Within r2SCAN, K3Hg2PtO6 in C2/m is found to have a Fermi-level DOS including spin-orbit effects of 0.49 per eV per atom.
Tc2TiSb in Fm-3m was studied in PBEsol, where its atomic volume equals 15 Å^3/atom.
AuCu2Rh in P4/mmm was studied in r2SCAN, where its Bader volume averaged over Rh sites equals 15.5 Å³, its Bader volume averaged over Cu sites equals 10.9 Å³ and its Bader volume averaged over Au sites equals 17.5 Å³.
C4H3N3O in Pna21 was studied in r²SCAN+rVV10, where its 2p orbital population per C atom (occupied states) equals 2.3, its centre of gravity of the occupied C 2p states with respect to the top of the valence band equals -5.73 eV, its 1s orbital population per H atom (occupied states) equals 0.5, its centre of gravity of the occupied H 1s states with respect to the top of the valence band equals -7.86 eV, its 2p orbital population per O atom (occupied states) equals 4.7 and its centre of gravity of the occupied O 2p states with respect to the top of the valence band equals -3.77 eV.
Y5Te7 in C2/m was studied in r²SCAN+rVV10, where its average QTAIM charge of Y equals 1.82 e and its average QTAIM charge of Te equals -1.30 e.
GaSe2 in P-1 was studied in r²SCAN+rVV10, where its electron effective mass at 2° from the a axis equals 0.17 m₀, its m_e* at 33° from b equals 0.38 m₀ and its electron m* at 32° relative to the a–b plane normal equals 1.1 m₀.
CeK2CsBr8 in P2/m was studied in r²SCAN+rVV10, where its electric field gradient V_zz at Cs equals -1.72 ×10²¹ V/m², its asymmetry parameter of the electric field gradient at Cs equals 0.86, its magnitude of the Cs quadrupole coupling constant equals 0.143 MHz, its highest-frequency Cs NQR line equals 0.028 MHz, its electric field gradient V_zz at K equals 1.01 ×10²¹ V/m² and its asymmetry parameter of the electric field gradient at K equals 0.94.
Within r²SCAN+U, Cu2GaCrO4 in P-3m1 (at 600 K) is found to have a lattice thermal conductivity of 16 W/m-K, a lattice thermal conductivity without isotope scattering of 16 W/m-K, a polycrystalline lattice thermal conductivity (100 nm grain size) of 9.5 W/m-K, a thermal diffusivity α (lattice only) of 4.6 mm²/s, a C_V/V of 3.51 MJ/(m³ K) and an anharmonic phonon linewidth as a percentage of phonon frequency (weighted by heat capacity) of 3.1.
Within PBEsol, a 2D form of InSe is found to have an E_vac − E_CBM of 4.3 eV.
SnRh2Sr2 in Fdd2 was studied in r2SCAN, where its unscreened Drude plasma frequency ħω_p equals 2.35 eV, its minimum Drude plasma frequency over polarization directions equals 1.67 eV, its ħω of the lowest plasmon equals 10.48 eV, its plasmonic figure of merit −ε′/ε″ at 633 nm equals 0.03, its α_s (opaque sample) equals 48 % and its visible light transmittance of a 10 nm film equals 33 %.
C on O's site in ZnSe2O5 in Pbcn (site 4c at 0 0.43 0.25, in equilibrium with the phases into which the crystal would decompose) was studied in r²SCAN with HSE06 band edges (remark: further charges may be stable), where its formation energy (charge -2, Fermi level at VBM) equals 11.02 eV.
TlH2F10As in P2_1/c was studied in r²SCAN+rVV10, where its electric field gradient V_zz at Tl equals 21.9 ×10²¹ V/m², its asymmetry parameter of the electric field gradient at Tl equals 0.54, its electric field gradient V_zz at As equals -4.68 ×10²¹ V/m², its asymmetry parameter of the electric field gradient at As equals 0.26, its magnitude of the As quadrupole coupling constant equals 35.2 MHz and its highest-frequency As NQR line equals 17.8 MHz.
Within r²SCAN+rVV10, Ba2Au3ZnBi4 in P-4m2 is found to have a theoretical band-gap energy (incl. SOC) of 0.00 eV.
NiTe6O13 in R-3 was studied in r²SCAN+U and HSE06, where its frequency of the most intense IR-active phonon equals 312 cm^-1, its band strength A of the most intense IR absorption equals 3711 km/mol, its total infrared intensity equals 19876 km/mol and its ω_LO,max equals 788 cm^-1.
As measured, PbS (Fm-3m) has a smallest direct gap of 0.41 eV (rocksalt, 300 K). rock-salt PbS was studied in HSE06, where its theoretical smallest direct band-gap energy E_g,dir equals 0.80 eV.
SnHfCaBaO6 in F-43m was studied in r2SCAN, where its magnitude of the O quadrupole coupling constant equals 2.46 MHz and its highest-frequency O NQR line equals 0.686 MHz.